formula & space group & system & functional & result \\
\hline
BaYCuTe2Se & Cmcm & Cu vacancy & r2SCAN+rVV10 with HSE06 band edges & charge-state transition level (0/−1) referenced to the VBM 0.03 eV; charge-state transition level (0/−1) under the CBM 1.24 eV \\
Ni$_{5}$Pt$_{6}$Ge & Immm, orthorhombic & - & r2SCAN & Ge 4p electron count per atom (filled states) 2.9; barycentre of the filled part of the Ge 4p band referenced to the Fermi energy -5.33 eV \\